First-principles data

According to GGA-PBEsol, Ga$_3$Rh$_2$Ca$_3$ in Pnma has a median phonon energy weighted by contribution to the resistivity at 77 K of 8.8 meV. According to PET-OMAD-S (machine-learned potential), Ag5Sn in C2 has a lowest Γ-point phonon frequency excluding acoustic modes (imaginary reported as negative) of 62.07 cm^-1. According to GGA-PBEsol, IrZrLiGe in F$\bar{4}$3m has a C44 of 103.8 GPa, a Hill-averaged Poisson ratio of 0.301, a v$_L$ (polycrystal) of 5.093 km/s, a transverse wave speed c$_T$ in a polycrystalline solid of 2.716 km/s and a Debye temperature derived from elastic moduli of 366.4 K. According to rev-vdW-DF2, HoSI in Pmmn has an average volume per atom of 33 Å^3/atom. At the r²SCAN level, Ir$_2$Pb$_2$O$_7$ in Fd$\bar{3}$m shows an energy above hull (E$_{hull}$) of 0.0 meV/atom, an atomization energy per atom of 4.72 eV atom⁻¹, a D$_{calc}$ of 11.16 g/cm³ and a DFT+SOC formation energy of -1.064 eV atom⁻¹. According to r²SCAN+rVV10, MoTeSe in P$\bar{3}$m1 has a number of electrons in occupied 4p states per Se atom of 4.2 and a band center ε_4p − E$_{VBM}$ of occupied Se states of -3.59 eV. According to r²SCAN, PtIr$_2$Mo in Ama2 has a D(E$_F$) of 0.71 per eV per atom. According to GGA-PBEsol, B2 ZnY in Pm$\bar{3}$m has a calculated bandgap of 0.0 eV. In experiments on it, the band gap is 0 eV (a metal, no gap). At the GGA-PBEsol level, Tl$_6$HgCs$_6$Ge$_6$ in R$\bar{3}$ shows a bulk modulus B of 7 GPa. According to r²SCAN, Yb2BeSi3 in Fmmm has a real part of the dielectric function at 633 nm of 6.5 and an absorptive part ε$_2$ of the complex permittivity for 633 nm light of 14. According to r²SCAN+rVV10 with HSE06 band edges, CuSe$_2$(010) [Pnnm]/CaPtF$_6$(01$\bar{1}$2) [R$\bar{3}$] (remark: this method failed a lab check: a barrier's change between two metals on one substrate) has a Φ$_{Bn}$ of 0.77 eV and a Φ$_{Bp}$ of 3.88 eV. At the r²SCAN+rVV10 level, the Mössbauer signal from 119Sn nuclei in SnThNa$_2$Te$_4$ in P2/m shows a δ(Sn) relative to CaSnO$_3$ or SnO$_2$ of 3.74 mm/s, a tin quadrupole splitting Δ of -0.25 mm/s, a principal EFG component V$_{zz}$ at the Sn site of 3.06 ×10²¹ V/m² and an EFG asymmetry parameter η at the Sn site of 0.07.